Calculated properties

Q: What does DFT (r2SCAN) give for C2GeSi [R3m, no. 160] (at a pressure of 20 GPa)?
A: The volumetric strain is -8.557 %.